First-principles data

We ran DFT-r2SCAN on Ag2Al2Se3S [C2] and found that its average atomic volume at 300 K is 23.86 A^3/atom, its density at 300 K is 4.69 g/cc, its bulk modulus without zero-point or thermal effects is 56 GPa, its incompressibility at 0 K is 56 GPa, its incompressibility at 300 K is 56 GPa and its heat capacity at constant pressure (T = 300 K) is 183.2 J/(mol K).
When rhombohedral YTaC₂ [R3̄m, rhombohedral] is calculated with r2SCAN+rVV10, harmonic, the ratio of the frequencies just above and just below the lowest phonon gap in r2SCAN (1 for a gapless spectrum) is 1.25, the DFT-r2SCAN zero point energy is 65.0 meV/atom and the r2SCAN vibrational entropy at 298 K is 80.4 J/(mol K).
We ran DFT-r2SCAN on rhombohedral Ta₂V₃Fe [R3̄m, rhombohedral] and found that its energy above the convex hull is 0.0 meV/atom, its E_coh per atom is 5.91 eV atom⁻¹, its density of states at the Fermi level is 0.79 per eV per atom, its Sommerfeld constant without mass enhancement is 11.22 mJ/(mol K²), its volumetric mass density is 10.94 g/cc and its energy of formation including the spin-orbit interaction is -0.151 eV atom⁻¹.
We ran DFT-r2SCAN on rhombohedral Hf₂PtAl₃ [R3̄m, rhombohedral] and found that its energy above the convex hull is 9 meV/atom, its E_coh per atom is 5.69 eV atom⁻¹, its density of states at the Fermi level is 0.35 per eV per atom, its Sommerfeld constant without mass enhancement is 4.98 mJ/(mol K²), its volumetric mass density is 10.42 g/cc and its energy of formation including the spin-orbit interaction is -0.823 eV atom⁻¹.